Simulation summary

[r²SCAN] rhombohedral Sc3Ni8Cu (space group R3m) (remark: metallic, and in good metals electrons carry most of the heat): B/G ratio = 2.25, longitudinal sound velocity = 5.99 km/s, shear wave velocity = 3.16 km/s, mean acoustic wave velocity = 3.54 km/s, T_Debye = 450 K, κph,min = 1.2 W/m-K
[r²SCAN+U] cubic Ba2SrFeO6 (space group Fm-3m) (remark: metallic, and in good metals electrons carry most of the heat): B/G ratio = 2.50, longitudinal sound velocity = 5.43 km/s, shear wave velocity = 2.77 km/s, mean acoustic wave velocity = 3.11 km/s, T_Debye = 376 K, κph,min = 1.0 W/m-K
[r²SCAN] monoclinic Pd5Ge2 (space group C2/c) (remark: metallic, and in good metals electrons carry most of the heat): B/G ratio = 5.92, longitudinal sound velocity = 4.10 km/s, shear wave velocity = 1.52 km/s, mean acoustic wave velocity = 1.73 km/s, T_Debye = 207 K, κph,min = 0.64 W/m-K
[r²SCAN] monoclinic Sc3Cu2Si4 (space group C2/m) (remark: metallic, and in good metals electrons carry most of the heat): B/G ratio = 1.66, longitudinal sound velocity = 6.94 km/s, shear wave velocity = 4.01 km/s, mean acoustic wave velocity = 4.46 km/s, T_Debye = 528 K, κph,min = 1.3 W/m-K